formula & symmetry & functional & remark & result \\
\hline
Al1 In3 N4 & No. 31 & DFT (r2SCAN) & - & unit cell volume (16 atoms) 225.4 Å³; volume per atom 14.09 Å³ \\
Rh1 Ti4 & No. 166 & DFT-PBEsol & - & unit cell volume (hexagonal axes, Z = 3) 231.5 Å³; volume per atom 15.43 Å³ \\
Ca1 Cu1 La2 Sr1 & No. 123 & r²SCAN+SOC & - & unit cell volume 195.0 Å³; number of atoms in the cell 5 \\
O8 Sn1 Ti2 Zn2 & No. 12 & LC-ωPBE & - & unit cell volume 297.9 Å³; number of formula units Z 2 \\
Cd2 S3 Zn1 & No. 44 & HSE06+D3 & - & unit cell volume 271.3 Å³; number of atoms in the cell 12 \\
In2 Mg3 Sn6 & No. 2 & DFT (r2SCAN) & - & unit cell volume 280.9 Å³; number of atoms in the cell 11; volume per atom 25.54 Å³ \\
Cd4 Mg1 Se1 Te4 & No. 160 & DFT-PBEsol & - & unit cell volume (hexagonal axes) 982.3 Å³; number of formula units Z 3; volume per atom 32.74 Å³ \\
O1 Zn1 & No. 36 & DFT-PBEsol & - & unit cell volume (8 atoms) 94.87 Å³ \\
Ga1 In1 Se3 & No. 161 & PET-OMat-S (machine-learned potential) & - & unit cell volume (hexagonal axes) 737.0 Å³; number of atoms in the cell 30 \\
Al3 As3 S1 Zn1 & No. 31 & HSEsol & - & unit cell volume 346.9 Å³; number of atoms in the cell 16 \\
Co1 Hf4 Ni3 & No. 47 & DFT-PBEsol & - & unit cell volume 122.3 Å³; number of formula units Z 1 \\
Ba2 O9 V3 & No. 4 & HSEsol & - & unit cell volume (Z = 2) 405.8 Å³; volume per atom 14.49 Å³ \\
BaTi3Ga5 & P6/mmm & DFT (r2SCAN) & - & unit cell volume 188.1 Å³; number of formula units Z 1 \\
F1 Fe1 O5 Ti2 & No. 109 & r²SCAN+U & - & unit cell volume 421.2 Å³; number of formula units Z 4 \\
Bi2 Ce1 Mn1 O6 & No. 146 & r²SCAN+U & - & unit cell volume (hexagonal axes) 453.9 Å³; number of atoms in the cell 30; volume per atom 15.13 Å³ \\
K1 Nb1 O2 & No. 194 & DFT (r2SCAN) & - & unit cell volume 101.0 Å³; number of atoms in the cell 8 \\
Zr2FePd & P4/mmm & PET-OMat-S (machine-learned potential) & doubtful: it relaxed to a cell whose proportions differ from the given one's by over 8% & unit cell volume 69.25 Å³; number of atoms in the cell 4 \\
Co1 Rh1 & No. 166 & DFT-PBEsol & - & unit cell volume (hexagonal axes, Z = 3) 73.30 Å³; volume per atom 12.22 Å³ \\
B2 In2 P1 Sb3 & No. 160 & PET-OMAD-S (machine-learned potential) & - & unit cell volume (hexagonal axes, 48 atoms) 1063 Å³; volume per atom 22.14 Å³ \\
N2 Sn1 Zn1 & No. 160 & DFT (LDA) & - & unit cell volume (hexagonal axes, Z = 3) 160.0 Å³; volume per atom 13.33 Å³ \\
K1 S3 Tl5 & No. 157 & r²SCAN+rVV10 & - & unit cell volume (Z = 1) 272.4 Å³; volume per atom 30.27 Å³ \\
Cd3 S4 Te1 Zn2 & No. 160 & hybrid DFT (HSE06) & - & unit cell volume (hexagonal axes) 750.2 Å³; number of atoms in the cell 30; volume per atom 25.01 Å³ \\
CdCl2-type CdBr$_{2}$ & No. 166 & r²SCAN+rVV10 & - & unit cell volume (hexagonal axes) 259.0 Å³; number of atoms in the cell 9; volume per atom 28.78 Å³ \\
C3 Hf1 Nb2 & No. 129 & DFT (r2SCAN) & - & unit cell volume (12 atoms) 139.7 Å³ \\
Hg5ZnSe2Te4 & P3m1 & MACE-MPA-0 (machine-learned potential) & - & unit cell volume (Z = 1) 406.1 Å³ \\
PtZr2O6 & P42/mnm & hybrid DFT (HSE06) & - & unit cell volume 217.8 Å³; number of formula units Z 2 \\
Ag1 Ga1 Te2 & No. 166 & PET-MAD-S 1.6 (machine-learned potential) & - & unit cell volume (hexagonal axes, Z = 3) 298.8 Å³ \\
Ag2MgSiTe4 & I-42m & r²SCAN+rVV10 & - & unit cell volume (Z = 2) 493.1 Å³ \\
C2 Ca1 & No. 2 & WC & - & unit cell volume 46.76 Å³; number of formula units Z 1 \\
C1 Ga5 & No. 12 & DFT (r2SCAN) & - & unit cell volume (144 atoms) 2543 Å³ \\
Nb1 Ru6 V2 Zn3 & No. 71 & PET-OMAD-S (machine-learned potential) & - & unit cell volume (24 atoms) 322.5 Å³ \\
RbScO2 & R-3m & DFT (LDA) & - & unit cell volume (hexagonal axes, 12 atoms) 167.2 Å³ \\